Simulation summary

V3Ga2Al7 (I4/mmm) was studied in DFT-r2SCAN, where its density equals 4.63 g/cm³, its energy above competing phases equals 14 meV/atom, its cohesive energy equals 4.04 eV/atom and its states at Fermi level equals 0.19 per eV per atom.
monoclinic K4OBr2 (No. 12) was studied in vdW-DF-cx, where its density equals 2.72 g/cm³ and its energy above competing phases equals 28 meV/atom.
Within DFT-PBE, trigonal ScCeS2 (No. 164) is found to have a density of 4.96 g/cm³, an energy above competing phases of 122 meV/atom, a cohesive energy of 5.50 eV/atom and a states at Fermi level of 1.39 per eV per atom.
triclinic NHCl4 (No. 2) was studied in r2SCAN+D4, where its density equals 2.12 g/cm³.
Within DFT-r2SCAN, Cs4CoO3 (Imm2) is found to have a density of 3.33 g/cm³, an energy above competing phases of 93 meV/atom and a cohesive energy of 3.17 eV/atom.
tetragonal URh2O6 (No. 136) was studied in DFT-r2SCAN, where its density equals 8.43 g/cm³, its energy above competing phases equals -43 meV/atom and its cohesive energy equals 5.70 eV/atom.
Within DFT-r2SCAN, ZrTaC2 (R-3m) is found to have a density of 10.26 g/cm³, an energy above competing phases of -18 meV/atom, a cohesive energy of 8.12 eV/atom and a states at Fermi level of 0.27 per eV per atom.
Within DFT-PBE, CaTe2 (Pnnm) is found to have a density of 4.33 g/cm³, an energy above competing phases of 118 meV/atom and a cohesive energy of 3.23 eV/atom.
MgAgAs-type PdDySb was studied in DFT-r2SCAN, where its density equals 9.21 g/cm³ and its energy above competing phases equals -155 meV/atom.
Within DFT-r2SCAN, rock-salt zirconium monosulfide (No. 225) (spin-unpolarized) is found to have a density of 5.74 g/cm³ and a states at Fermi level of 0.663 per eV per atom.
Within r2SCAN+rVV10, Sn2(BF4)F3 (Ccc2) is found to have a density of 4.32 g/cm³, an energy above competing phases of 30 meV/atom and a cohesive energy of 4.65 eV/atom.
Within DFT-r2SCAN, monoclinic SnAu5K4 (No. 8) (spin-unpolarized) is found to have a density of 7.31 g/cm³, a cohesive energy of 2.73 eV/atom and a states at Fermi level of 0.29 per eV per atom.
orthorhombic Co3FeP4 (No. 26) was studied in DFT-r2SCAN, where its density equals 6.60 g/cm³, its energy above competing phases equals -7 meV/atom, its cohesive energy equals 4.55 eV/atom and its states at Fermi level equals 0.27 per eV per atom.
Within DFT-r2SCAN, cubic perovskite sodium tantalate is found to have a density of 6.82 g/cm³, an energy above competing phases of 24 meV/atom and a cohesive energy of 6.39 eV/atom. Measurements on NaTaO3 (perovskite type, Pnma) find a density of 7.119 g/cm³ (X-ray cell volume).
Within r2SCAN+U, tetragonal Fe2O3 (iron(III) oxide) (No. 84) is found to have a density of 3.33 g/cm³ and an energy above competing phases of 137 meV/atom. In the lab, Fe2O3 (hematite, R-3c) shows a density of 5.2 g/cm³ (298 K).
Within DFT-PBEsol, orthorhombic Li2SiO3 (lithium metasilicate) (No. 20) is found to have a density of 2.56 g/cm³. Experiment gives Li2SiO3 (Cmc21) a density of 2.48 g/cm³.
cubic TlOH (thallium(I) hydroxide) (No. 198) was studied in r2SCAN+rVV10, where its density equals 7.75 g/cm³ and its cohesive energy equals 3.39 eV/atom. As measured, TlOH (phase not stated) has a density of 7.44 g/cm³ (298 K).
Within DFT-r2SCAN, trigonal Fe2NaO3 (No. 164) is found to have a density of 4.89 g/cm³, an energy above competing phases of 75 meV/atom, a cohesive energy of 4.75 eV/atom and a states at Fermi level of 0.35 per eV per atom.
Within DFT (LDA), Y2Be2SiO7 (P21) is found to have a density of 4.53 g/cm³. Measurements on Y2Be2SiO7 (P-421m) find a density of 4280 kg/m³.
trigonal V2Al3NaO9 (No. 147) was studied in DFT-r2SCAN, where its density equals 4.01 g/cm³, its energy above competing phases equals 58 meV/atom and its cohesive energy equals 6.01 eV/atom.
Ba2Pd (Pnma) was studied in DFT-r2SCAN, where its density equals 5.56 g/cm³, its energy above competing phases equals 81 meV/atom, its cohesive energy equals 3.10 eV/atom and its states at Fermi level equals 0.77 per eV per atom.
Within DFT-PBEsol, diamond (carbon) (-0.8% [001] uniaxial strain) is found to have a density of 3.585 g/cm³, a mean distance to the nearest neighbour of 1.535 Å, a shortest distance from C to its first shell of neighbours of 1.535 Å, a longest distance from C to its first shell of neighbours of 1.535 Å and a mean transverse strain of 0.097 %. In experiments on unstrained C (diamond, Fd-3m), the density is 3.52 g/cm³ (CVD).
Within DFT-r2SCAN, cristobalite-type boron phosphate (No. 82) is found to have a density of 2.79 g/cm³, an energy above competing phases of -185 meV/atom and a cohesive energy of 5.97 eV/atom. Experiment gives BPO4 (I-4) a density of 2.81 g/cm³.
orthorhombic AlLiK2Sb2 (No. 72) was studied in DFT-PBE, where its density equals 3.21 g/cm³, its energy above competing phases equals -68 meV/atom and its cohesive energy equals 2.56 eV/atom.